Rb3Pm2TmSe6 [C2/m] / r2SCAN+rVV10 / hole effective mass along the a axis 0.53 m₀ / effective hole mass parallel to b 0.54 m₀ / hole effective mass m_h* normal to the (001) plane 3.3 m₀
K2USnTe4 [P2/m] / r2SCAN+rVV10 / effective hole mass parallel to b 0.45 m₀ / hole eff. mass (3° from a) 2.2 m₀ / hole effective mass at 3° from the normal to the ab plane 33 m₀
YAgTe2 [R-3m] / r2SCAN+rVV10 / hole effective mass in the ab plane 0.39 m₀ / hole effective mass along [001] 0.71 m₀
PaV3O6 [R3] / r2SCAN+U / hole effective mass in the ab plane 12 m₀ / hole effective mass along [001] 4.0 m₀
MgZr(BO3)2 [R-3] / r²SCAN / hole effective mass in the ab plane 2.2 m₀ / hole effective mass along [001] 5.7 m₀
C10H10O6 [C2/c] / r2SCAN+rVV10 / hole effective mass at 3° from the normal to the ab plane 1.7 m₀ / hole eff. mass (3° from a) 5.7 m₀ / effective hole mass parallel to b 7.3 m₀
Ba3LaTa3O12 [R3m] / r²SCAN / hole effective mass in the ab plane 4.2 m₀ / hole effective mass along [001] 5.0 m₀
RbTlPbBr6 [P312] / r2SCAN+rVV10 / hole effective mass in the ab plane 7.3 m₀ / hole effective mass along [001] 4.5 m₀
KTl2CuCl5 [Ibam] / r2SCAN+rVV10 / effective hole mass parallel to b 0.82 m₀ / hole effective mass along the a axis 0.86 m₀ / hole effective mass along [001] 29 m₀
C12H10N2O4SZn [C2/c] / r2SCAN+rVV10 / hole effective mass along the a axis 0.75 m₀
C15H17F2NO [P-1] / r2SCAN+rVV10 / hole eff. mass (8° from a) 3.0 m₀ / effective mass of holes at 13° to the ac-plane normal 8.6 m₀
C7H13EuN2O12 [P-1] / r2SCAN+rVV10 / hole eff. mass (2° from a) 22 m₀
Au2B2SeS3 [C2] / r²SCAN / hole eff. mass (6° from a) 0.47 m₀ / hole effective mass at 6° from the normal to the ab plane 0.74 m₀ / effective hole mass parallel to b 1.1 m₀
stillwellite-type LaSiBO5 [P3_1] / r²SCAN / hole effective mass along [001] 0.72 m₀
Ca2AcCuS4 [Cmcm] / r²SCAN / hole effective mass along [001] 0.63 m₀ / hole effective mass along the a axis 2.0 m₀ / effective hole mass parallel to b 4.0 m₀
Sr3Ga2P4 [Pnnm] / r2SCAN+rVV10 / hole effective mass along [001] 0.20 m₀ / effective hole mass parallel to b 0.68 m₀ / hole effective mass along the a axis 6.5 m₀
6H-ZnSe / r²SCAN / hole effective mass in the ab plane 0.93 m₀ / hole effective mass along [001] 1.1 m₀; vs measured: ZnSe (F-43m): hole mass = 0.6 m_e (density-of-states)
MgCrP4O12 [C2/c] / r2SCAN+U / hole effective mass along [001] 17 m₀ / effective hole mass parallel to b 27 m₀
Cs2KInAs2 [Ibam] / r2SCAN+rVV10 / hole effective mass along the a axis 0.80 m₀ / hole effective mass along [001] 2.1 m₀ / effective hole mass parallel to b 3.2 m₀
C14H12Cl2Te2 [C2/c] / r2SCAN+rVV10 / hole effective mass along [001] 4.0 m₀ / effective hole mass parallel to b 12 m₀
Rb2KInF6 [P21/c] / r²SCAN / effective hole mass parallel to b 7.4 m₀ / hole eff. mass (6° from a) 8.0 m₀ / hole effective mass at 6° from the normal to the ab plane 8.3 m₀
TlNpS2Cl [P2_1/m] / r2SCAN+rVV10 / effective hole mass parallel to b 1.7 m₀ / hole effective mass along [001] 2.8 m₀
MgCoGeO4 [Imma] / r2SCAN+U / effective hole mass parallel to b 1.4 m₀ / hole effective mass along the a axis 2.1 m₀ / hole effective mass along [001] 22 m₀
TeS2 [Pbcn] / r2SCAN+rVV10 / hole effective mass along [001] 0.49 m₀ / hole effective mass along the a axis 0.78 m₀ / effective hole mass parallel to b 1.3 m₀
Cs6ICl5 [C2/m] / r2SCAN+rVV10 / effective mass of holes in the [10−1] direction 2.7 m₀
C10H6N4O4 [P2_1/c] / r2SCAN+rVV10 / effective hole mass parallel to b 2.2 m₀ / hole effective mass along the a axis 10 m₀
Hg3SnS2F6 [P-3m1] / r²SCAN / hole effective mass in the ab plane 4.3 m₀ / hole effective mass along [001] 5.2 m₀
SrCuSbOSe2 [P2_1/m] / r²SCAN / effective hole mass parallel to b 1.5 m₀ / hole eff. mass (11° from a) 2.8 m₀ / hole effective mass at 11° from the normal to the ab plane 6.6 m₀
KGeVTe3 [P2_1/m] / r2SCAN+rVV10 / effective hole mass parallel to b 0.39 m₀ / m_h at 4° to [001] 1.2 m₀ / hole mass 4° off the bc-plane normal 4.9 m₀
C8H12CuN4O6V2 [P2_1/c] / r2SCAN+rVV10 / effective hole mass parallel to b 32 m₀
NiTa2O6 [P321] / r2SCAN+U / hole effective mass in the ab plane 2.2 m₀ / hole effective mass along [001] 1.8 m₀
Ba2GaAsTe5 [Cmc21] / r2SCAN+rVV10 / hole effective mass along the a axis 0.35 m₀ / hole effective mass along [001] 0.38 m₀ / effective hole mass parallel to b 48 m₀